DFT results

NiSi3 (P21/m) was studied in r²SCAN, where its energy above hull equals 127 meV/atom, its cohesive energy equals 4.80 eV/atom, its states at Fermi level equals 0.28 per eV per atom, its unenhanced Sommerfeld coefficient equals 2.64 mJ/(mol K²) and its density equals 4.24 g/cm³. Within PBEsol+DMFT, TiZn (No. 123) is found to have an electronic heat capacity coefficient γ of 8.522 mJ/(mol K²). La4IrPdTe2 (P2/m) was studied in r2SCAN+rVV10, where its energy above hull equals 56 meV/atom, its cohesive energy equals 5.53 eV/atom, its states at Fermi level equals 0.76 per eV per atom, its unenhanced Sommerfeld coefficient equals 14.32 mJ/(mol K²), its density equals 7.55 g/cm³ and its formation energy with spin-orbit coupling equals -1.272 eV/atom. Within PET-OMAD-S (machine-learned potential), VCoGe (F-43m) is found to have a lowest optical phonon at the zone centre (negative if imaginary) of 256.0 cm⁻¹, a mean linear thermal expansion coefficient at 300 K of 8.961 10⁻⁶/K, a mean Grüneisen parameter at 300 K of 1.750, a heat capacity at constant pressure at 300 K of 67.83 J/(mol K) and an entropy at 298.15 K of 74.16 J/(mol K). VZrPt₂S₈ (No. 156) (at 0.5 GPa) was studied in PBEsol+DMFT, where its electronic heat capacity coefficient γ equals 46.15 mJ/(mol K²). BaCuZn₃ (No. 63) was studied in r²SCAN, where its energy above hull equals 79 meV/atom, its cohesive energy equals 2.20 eV/atom, its states at Fermi level equals 0.59 per eV per atom, its unenhanced Sommerfeld coefficient equals 6.95 mJ/(mol K²) and its density equals 6.68 g/cm³. Within r2SCAN+rVV10, amorphous Ta64Hf36 oxide (remark: a learned potential made the glass) is found to have a vibrational entropy at 300 K of 2.49 k_B per atom and a zero-point energy of 70.5 meV/atom. Pd₄SbP (No. 36) was studied in r²SCAN, where its energy above hull equals 13 meV/atom, its cohesive energy equals 4.19 eV/atom, its states at Fermi level equals 0.31 per eV per atom, its unenhanced Sommerfeld coefficient equals 4.38 mJ/(mol K²), its density equals 9.83 g/cm³ and its formation energy with spin-orbit coupling equals -0.463 eV/atom. Within r²SCAN, La₃Ni₂Ru (No. 123) is found to have an energy above hull of 123 meV/atom, a cohesive energy of 4.74 eV/atom, a states at Fermi level of 0.50 per eV per atom, an unenhanced Sommerfeld coefficient of 7.08 mJ/(mol K²) and a density of 7.94 g/cm³. Zr₃RhPd₂Al₃ (No. 189) was studied in r²SCAN, where its energy above hull equals 16 meV/atom, its cohesive energy equals 5.44 eV/atom, its states at Fermi level equals 0.56 per eV per atom, its unenhanced Sommerfeld coefficient equals 11.97 mJ/(mol K²) and its density equals 7.04 g/cm³. Within r²SCAN, Mg₅NiZn₄ (No. 123) is found to have an energy above hull of 95 meV/atom, a cohesive energy of 1.99 eV/atom, a states at Fermi level of 0.31 per eV per atom, an unenhanced Sommerfeld coefficient of 7.4 mJ/(mol K²) and a density of 4.44 g/cm³. Ag₂NiO₂ (No. 166) was studied in r2SCAN+U, where its isochoric heat capacity (50 K) equals 31.5 J/(mol K), its isochoric heat capacity (100 K) equals 66.0 J/(mol K), its isochoric heat capacity (200 K) equals 99.0 J/(mol K), its isochoric heat capacity (298 K) equals 111.5 J/(mol K), its isochoric heat capacity (600 K) equals 121.0 J/(mol K) and its isochoric heat capacity (1000 K) equals 123.5 J/(mol K). Na₅V₃F₁₂ (No. 189) was studied in r2SCAN+U, where its energy above hull equals 13 meV/atom, its states at Fermi level equals 0.29 per eV per atom, its unenhanced Sommerfeld coefficient equals 13.8 mJ/(mol K²) and its density equals 3.36 g/cm³. Within PBEsol+DMFT, MgZr₃Co₃Ru (No. 8) is found to have an electronic heat capacity coefficient γ of 28.504 mJ/(mol K²). Within r²SCAN, Sc₅Pt₆In (No. 71) is found to have an energy above hull of 4 meV/atom, a cohesive energy of 5.94 eV/atom, a states at Fermi level of 0.47 per eV per atom, an unenhanced Sommerfeld coefficient of 13.2 mJ/(mol K²), a density of 11.81 g/cm³ and a formation energy with spin-orbit coupling of -1.186 eV/atom. When unstrained CrB2 (P6/mmm) is measured, the Sommerfeld coefficient is 13.59 mJ/(mol K²). Within PBEsol+DMFT, AlB2-type CrB₂ (No. 191) (+1% biaxial strain in the (0001) plane) is found to have an electronic heat capacity coefficient γ of 11.670 mJ/(mol K²). NdP₅ (No. 11) was studied in r²SCAN, where its vibrational entropy (50 K) equals 13.2 J/(mol K), its vibrational entropy (100 K) equals 44.4 J/(mol K), its vibrational entropy (200 K) equals 105.0 J/(mol K), its vibrational entropy (298 K) equals 152.4 J/(mol K), its vibrational entropy (600 K) equals 247.8 J/(mol K) and its vibrational entropy (1000 K) equals 322.2 J/(mol K). Within r²SCAN, MgTi4InC2 (P-6m2) is found to have an energy above hull of 21 meV/atom, a cohesive energy of 5.42 eV/atom, a states at Fermi level of 0.45 per eV per atom, an unenhanced Sommerfeld coefficient of 8.56 mJ/(mol K²) and a density of 4.82 g/cm³. Within r2SCAN+rVV10, GaSiSe (No. 166) is found to have a vibrational entropy (50 K) of 9.3 J/(mol K), a vibrational entropy (100 K) of 29.1 J/(mol K), a vibrational entropy (200 K) of 63.9 J/(mol K), a vibrational entropy (298 K) of 89.1 J/(mol K), a vibrational entropy (600 K) of 138.0 J/(mol K) and a vibrational entropy (1000 K) of 175.5 J/(mol K). Within r²SCAN, Nb₃Mn₅Co₃Al (No. 156) is found to have an energy above hull of 151 meV/atom, a cohesive energy of 4.53 eV/atom, a states at Fermi level of 0.70 per eV per atom, an unenhanced Sommerfeld coefficient of 19.7 mJ/(mol K²) and a density of 7.91 g/cm³. Sr₂Zn₃InAl₄ (No. 115) was studied in r²SCAN, where its energy above hull equals 42 meV/atom, its cohesive energy equals 2.78 eV/atom, its states at Fermi level equals 0.32 per eV per atom, its unenhanced Sommerfeld coefficient equals 7.5 mJ/(mol K²) and its density equals 4.58 g/cm³. YRh(BO3)2 (R32) was studied in r2SCAN, quasi-harmonic to first order, at constant pressure, with the electrons' part, if any, where its heat capacity at constant pressure at 300 K by r2SCAN equals 156 J/(mol K). Within r²SCAN, Co3Ta2S8 (Pbam) is found to have an energy above hull of 72 meV/atom, a cohesive energy of 4.91 eV/atom, a states at Fermi level of 0.21 per eV per atom, an unenhanced Sommerfeld coefficient of 6.4 mJ/(mol K²), a density of 5.40 g/cm³ and a formation energy with spin-orbit coupling of -0.776 eV/atom. Within r²SCAN, Sc₃Hf₂TaN₆ (No. 12) is found to have an energy above hull of 55 meV/atom, a cohesive energy of 7.10 eV/atom, a states at Fermi level of 0.27 per eV per atom, an unenhanced Sommerfeld coefficient of 7.6 mJ/(mol K²), a density of 9.32 g/cm³ and a formation energy with spin-orbit coupling of -1.972 eV/atom. La₂NiPt₆B (No. 166) was studied in r²SCAN, where its energy above hull equals 50 meV/atom, its cohesive energy equals 6.14 eV/atom, its states at Fermi level equals 0.39 per eV per atom, its unenhanced Sommerfeld coefficient equals 9.1 mJ/(mol K²), its density equals 13.9 g/cm³ and its formation energy with spin-orbit coupling equals -0.826 eV/atom. Experiment gives Ga2O3 (C2/m) a heat capacity of 91.84 J/(mol K) (298 K). Within PBEsol, quasi-harmonic to first order, at constant pressure, with the electrons' part, if any, monoclinic Ga₂O₃ is found to have a heat capacity at constant pressure at 300 K by PBEsol of 94.0 J/(mol K). Y5Pd2Ag (I4/mcm) was studied in r²SCAN, where its energy above hull equals 20 meV/atom, its cohesive energy equals 4.49 eV/atom, its states at Fermi level equals 0.90 per eV per atom, its unenhanced Sommerfeld coefficient equals 17.04 mJ/(mol K²) and its density equals 6.25 g/cm³. Within a learned potential, quasi-harmonic to first order, at constant pressure, without any electrons' part, on a structure that the potential relaxed and DFT didn't, CaFeO₃ (No. 62) is found to have a heat capacity at constant pressure at 300 K by a learned potential of 105.5 J/(mol K). Within r2SCAN+rVV10, Ge–As–Se glass (21 at.% Ge, 9 at.% As and 70 at.% Se) (remark: a learned potential made the glass) is found to have a vibrational entropy at 300 K of 4.88 k_B per atom and a zero-point energy of 28.0 meV/atom. Within r²SCAN, Zn₉In₃Ga₂ (No. 71) is found to have an energy above hull of 98 meV/atom, a cohesive energy of 1.77 eV/atom, a states at Fermi level of 0.32 per eV per atom, an unenhanced Sommerfeld coefficient of 10.5 mJ/(mol K²) and a density of 7.17 g/cm³. Experimentally, MgV2O6 (C2/m) has a heat capacity of 39.47 cal/(mol K) (298 K). Within r²SCAN, columbite-type MgV₂O₆ is found to have an isochoric heat capacity (50 K) of 11.7 J/(mol K), an isochoric heat capacity (100 K) of 50.4 J/(mol K), an isochoric heat capacity (200 K) of 120.6 J/(mol K), an isochoric heat capacity (298 K) of 160.2 J/(mol K), an isochoric heat capacity (600 K) of 203.4 J/(mol K) and an isochoric heat capacity (1000 K) of 216.0 J/(mol K). NbV₂As (No. 63) (on the lattice of NbV2P) was studied in PBEsol+DMFT, where its electronic heat capacity coefficient γ equals 7.932 mJ/(mol K²).